DFT results

| formula | space group | theory | refractive index at long wavelengths | electronic permittivity | refractive index at 589 nm | birefringence at long wavelengths | birefringence at 589 nm | Abbe number |
|---|---|---|---|---|---|---|---|---|
| C24H20AlCl4P | I-4, no. 82 | r2SCAN+rVV10 shifted to the HSE06 gap | 1.78 | 3.18 | 1.83 | 0.072 | 0.081 | 24 |